Computed values

OFR2 predicts that HfNb3C4 in #221 has a volume of the unit cell (Z = 1) of 91.34 Å³ and a volume per atom of 11.42 Å³. LDA predicts that MgCdZnS3 in #20 has a volume of the unit cell of 512.1 Å³ and a number of formula units Z of 4. PBE gives Zn2SO in #115 a volume of the unit cell of 63.73 Å³ and a number of atoms in the cell of 4. PET-OMAD-S (machine-learned potential) gives ScBiAl2O6 in R3 a volume of the unit cell (hexagonal axes) of 311.3 Å³, a number of atoms in the cell of 30 and a volume per atom of 10.38 Å³.